Simulation summary

We ran HSE06 on YBaF5 (C2/c, No. 15) and found that its calculated band-gap energy is 9.6 eV. We ran r2SCAN on AlGaFe3 (R-3m, No. 166) and found that its magnetic moment is 1.3 μB per atom.